Simulation summary

Formula; Symmetry; Functional; Result
monoclinic SrMg₁₁Pt; C2/m; r²SCAN; "orbital-resolved DOS at EF for Sr 4d (eV⁻¹ per Sr atom) 1.56; orbital-resolved DOS at EF for Pt 5d (eV⁻¹ per Pt atom) 0.24"
α-strontium metatantalate; -; BEEF-vdW; ΔHf -3.1 eV atom⁻¹